{"compound": "MoSSe", "space_group": "P-6m2", "method": "PBE+D3(BJ)", "conventional cell volume (6 atoms) [Å³]": 110.4}
{"compound": "ZrTi2Ga", "space_group": "Cmcm", "method": "DFT-r2SCAN", "volume of the conventional unit cell (16 atoms) [Å³]": 294.2}
{"compound": "ZrNbSi2As2", "space_group": "P4mm", "method": "PET-OMAD-S (machine-learned potential)", "volume of the unit cell (Z = 1) [Å³]": 100.4, "volume per atom [Å³]": 16.73}
{"compound": "Ta2Fe3Al", "space_group": "P4/mmm", "method": "DFT-PBEsol", "unit cell volume (Z = 1) [Å³]": 79.10}
{"compound": "CdZn3S4", "space_group": "P-4m2", "method": "MACE-MPA-0 (machine-learned potential)", "conventional cell volume [Å³]": 172.7, "number of formula units Z": 1}
{"compound": "Pb3Se2Te", "space_group": "P2/m", "method": "DFT-HSE06", "cell volume [Å³]": 373.3, "number of formula units Z": 2}
{"compound": "Nd2Ni2Ag", "space_group": "Cmmm", "method": "DFT-r2SCAN", "unit cell volume [Å³]": 209.4, "number of atoms in the cell": 10}
{"compound": "Ti4In", "space_group": "Immm", "method": "DFT-PBEsol", "volume of the unit cell (10 atoms) [Å³]": 175.4, "volume per atom [Å³]": 17.54}